SrSe2 in I4/mcm
functional: r2SCAN
r2SCAN gap without the coupling: 0.97 eV

K3BP2 in C2/c, (11-1)-oriented surface, K-terminated, with P beneath, from the bulk band edges
functional: HSE06
surface ionization energy: 3.3 eV

Ra2AcRuO6 in C2/m
functional: r2SCAN
Curie Weiss temperature: -165 K

CsKAg2O4 in C2
functional: r2SCAN
lowest optical phonon at the zone centre (negative if imaginary): 55.94 cm⁻¹
mean electronic relative permittivity: 3.663
long-wavelength refractive index (mean over directions): 1.914

melt-quenched amorphous Si0.84Sr0.16OxNy (N/(N+O) = 0.73)
functional: r²SCAN+rVV10
remark: a learned potential made the glass; this method failed its lab check; its conductivities tend to be low
Allen-Feldman thermal conductivity at 300 K: 0.962 W/(m K)
thermal diffusivity at 300 K: 0.501 mm²/s

InGa2As2Sb in Imm2, (100)-oriented surface, film thickness 4.2 Å
functional: r2SCAN
mean distance to the nearest neighbour: 2.478 Å
distance between the film's outermost nuclei: 3.005 Å
shortest distance between two atoms: 2.397 Å

WPd12In3 in P4/mmm, V_Pd[0] center (site 4 of 5), 32-atom simulation cell
functional: r2SCAN
mean outward shift of the defect site's first shell of neighbours: -0.054 Å
largest shift of a host atom: 0.201 Å

Ti2Mn2Ir2GaGe in P-4m2
functional: r2SCAN
colour CIELAB (L*): 75
colour CIELAB (a*): -1
colour CIELAB (b*): 2
colour CIELAB (C*): 2

AlCrSe3 in P2_1/m
functional: r²SCAN+rVV10
Neel temperature: 69 K
mean field temperature: 164 K
Curie Weiss temperature: 128 K
magnon bandwidth: 47 meV
fastest magnon speed: 4.6 km/s

CaV4O8 in Cm
functional: r²SCAN+U
energy above hull: 99 meV/atom
density: 4.25 g/cm³

DyCoSn in Pnma
functional: PBEsol
shear modulus: 38 GPa
Young's modulus: 101 GPa

CuAl2Cr3S8 in R3m
functional: r2SCAN
shear modulus: 50 GPa
Young's modulus: 128 GPa

Cd4BeSe5 in I-4, V_Cd center, at the allowed chemical potentials that minimize its formation energy
functional: r²SCAN+rVV10 with HSE06 band edges
remark: further charges may be stable
formation energy with Fermi level at valence band top (charge +2): 1.49 eV
formation energy with Fermi level at valence band top (charge 0): 2.12 eV
formation energy with Fermi level at valence band top (charge -1): 2.55 eV
formation energy with Fermi level at valence band top (charge -2): 3.54 eV

Sc2Zr in C2/m
functional: r2SCAN
states at the Fermi level: 0.96 per eV per atom

C22H12Te4 in P-1
functional: SG4
remark: doubtful
hole mass (harmonic mean over directions): 2.375 m_e

CrCo5Pt6 in Immm
functional: r2SCAN
states at the Fermi level: 0.68 per eV per atom

BaWO4 in P21/c
functional: r2SCAN
density: 7.18 g/cm³
energy above competing phases: 35 meV/atom
cohesive energy: 6.40 eV/atom
measured: BaWO4 (tetragonal, I41/a): density 6.4 g/cm³

LaH2I in R-3m
functional: r²SCAN+rVV10
energy of formation: -1.1 eV per atom

Y6TcO12 in R-3
functional: r²SCAN shifted to the HSE06 gap
refractive index at 589 nm (across c): 2.23
refractive index at 589 nm (along c): 2.20

triclinic perovskite BiNiO3
functional: r²SCAN+U
bulk modulus: 126 GPa

CaNiAl6 in P4/mmm, (001)-oriented surface, terminated by half a layer of Ca, with Al beneath
functional: r2SCAN
work function: 3.4 eV

orthorhombic InS in Pnnm, carriers: holes, level: amset-hse06, length: 16, thickness: 5, oxide: 1, gates: 2, supply: 0.7, off: -8
functional: HSE06
subthreshold swing of the p-type transistor: 69 mV per decade
drain-induced barrier lowering of the p-type transistor: 49 mV/V
mobility of holes along the channel: 94.2 cm²/(V s)
rate at which polar phonons scatter the channel's holes: 57.3 per ps

FrCrMo2O8 in P-3m1
functional: HSE06
sizes of the largest moments within atomic spheres (Cr): 2.40 μB

Cs2CeAcSe4 in P2/m
functional: r²SCAN+rVV10
nearest neighbours (Ce–Se): 3.02 Å
nearest neighbours (Ac–Se): 3.11 Å
nearest neighbours (Cs–Se): 3.60 Å